Calculated properties

[r2SCAN with HSE06 band edges] F6TiZn [No. 148], fluorine vacancy, in the growth limit that most favours this defect: formation energy with the Fermi level at midgap = -0.82 eV
[HSE06] amorphous lanthanum-hafnium-oxygen (18.2 at.% La, 18.2 at.% Hf and 63.6 at.% O), substitutional zirconium impurity at the hafnium site, ⟨…⟩ over sites (remark: this method failed its lab check; a learned potential made the glass; the carrier often lies away from the defect): (+1/0) defect level above the top of the valence band = 0.76 eV, (+1/0) defect level below the bottom of the conduction band = 4.57 eV